We ran r²SCAN on Sc$_2$HfTi$_3$N$_6$ (scandium hafnium titanium nitride) in No. 12 and found that its spectral width of the hyperbolic regime is 0.00 eV and its mean imaginary part of the interband dielectric function from 800 to 2500 nm is 15.

When CaMg$_2$Pd intermetallic in No. 63 is calculated with r²SCAN, the spectral width of the hyperbolic regime is 0.00 eV and the mean imaginary part of the interband dielectric function from 800 to 2500 nm is 33.

We ran r2SCAN+rVV10 on KAg3Br6 in Cmmm and found that its spectral width of the hyperbolic regime is 0.21 eV and its mean imaginary part of the interband dielectric function from 800 to 2500 nm is 6.0.

We ran r2SCAN+U on Sr$_3$AlV$_2$O$_9$ (strontium aluminum vanadium oxide) in No. 164 and found that its spectral width of the hyperbolic regime is 0.00 eV and its mean imaginary part of the interband dielectric function from 800 to 2500 nm is 1.9.

We ran r²SCAN on SrAgZnGa$_2$ intermetallic in No. 119 and found that its spectral width of the hyperbolic regime is 0.00 eV and its mean imaginary part of the interband dielectric function from 800 to 2500 nm is 22.

We ran r²SCAN on Mg$_6$IrPt$_2$ intermetallic in No. 164 and found that its spectral width of the hyperbolic regime is 0.00 eV and its mean imaginary part of the interband dielectric function from 800 to 2500 nm is 41.

We ran r²SCAN on Sr$_2$MgCu$_3$Sn$_4$ intermetallic in No. 115 and found that its spectral width of the hyperbolic regime is 0.00 eV and its mean imaginary part of the interband dielectric function from 800 to 2500 nm is 23.

We ran r²SCAN on Sc3MgZr2 in P4/mmm and found that its spectral width of the hyperbolic regime is 0.00 eV and its mean imaginary part of the interband dielectric function from 800 to 2500 nm is 43.

When La$_2$RuIrGe$_4$ (lanthanum ruthenium iridium germanide) in No. 38 is calculated with r²SCAN, the spectral width of the hyperbolic regime is 0.00 eV and the mean imaginary part of the interband dielectric function from 800 to 2500 nm is 27.

We ran r²SCAN on CaCu$_2$Al$_{10}$ intermetallic in No. 69 and found that its spectral width of the hyperbolic regime is 0.00 eV and its mean imaginary part of the interband dielectric function from 800 to 2500 nm is 81.

We ran r²SCAN on Sc$_5$Au$_4$Sn intermetallic in No. 123 and found that its spectral width of the hyperbolic regime is 0.00 eV and its mean imaginary part of the interband dielectric function from 800 to 2500 nm is 29.

We ran r²SCAN on Mg$_4$PdAg$_2$In intermetallic in No. 166 and found that its spectral width of the hyperbolic regime is 0.00 eV and its mean imaginary part of the interband dielectric function from 800 to 2500 nm is 26.

We ran r2SCAN+rVV10 on Na$_3$PoS$_2$ in No. 72 and found that its spectral width of the hyperbolic regime is 0.90 eV and its mean imaginary part of the interband dielectric function from 800 to 2500 nm is 1.8.

When ScFe$_3$Ge$_2$ (scandium iron germanide) in No. 191 is calculated with r²SCAN, the spectral width of the hyperbolic regime is 0.00 eV and the mean imaginary part of the interband dielectric function from 800 to 2500 nm is 43.

We ran r²SCAN on Hf$_2$CuAl intermetallic in No. 123 and found that its spectral width of the hyperbolic regime is 0.00 eV and its mean imaginary part of the interband dielectric function from 800 to 2500 nm is 41.

When BaSrMg$_2$Bi$_4$ intermetallic in No. 107 is calculated with r2SCAN+rVV10, the spectral width of the hyperbolic regime is 1.24 eV and the mean imaginary part of the interband dielectric function from 800 to 2500 nm is 3.5.

When Ta$_2$Nb$_2$Rh intermetallic in No. 139 is calculated with r²SCAN, the spectral width of the hyperbolic regime is 0.00 eV and the mean imaginary part of the interband dielectric function from 800 to 2500 nm is 73.

We ran r²SCAN on Nb2V3Mo3 in Immm and found that its spectral width of the hyperbolic regime is 0.00 eV and its mean imaginary part of the interband dielectric function from 800 to 2500 nm is 47.

We ran r²SCAN on GdThPd2 in Amm2 and found that its spectral width of the hyperbolic regime is 0.00 eV and its mean imaginary part of the interband dielectric function from 800 to 2500 nm is 33.

We ran r²SCAN on BaScPt$_2$Zn intermetallic in No. 119 and found that its spectral width of the hyperbolic regime is 0.00 eV and its mean imaginary part of the interband dielectric function from 800 to 2500 nm is 31.

We ran r²SCAN on NdRu3B2 in P6/mmm and found that its spectral width of the hyperbolic regime is 0.00 eV and its mean imaginary part of the interband dielectric function from 800 to 2500 nm is 46.

When Sc$_8$C$_3$O$_4$N in No. 166 is calculated with r²SCAN, the spectral width of the hyperbolic regime is 0.00 eV and the mean imaginary part of the interband dielectric function from 800 to 2500 nm is 0.40.

We ran r²SCAN on Ba$_3$Ni$_2$Ga$_9$ intermetallic in No. 71 and found that its spectral width of the hyperbolic regime is 0.00 eV and its mean imaginary part of the interband dielectric function from 800 to 2500 nm is 35.

We ran r²SCAN on Mg$_4$Rh$_2$AgAu intermetallic in No. 166 and found that its spectral width of the hyperbolic regime is 0.00 eV and its mean imaginary part of the interband dielectric function from 800 to 2500 nm is 21.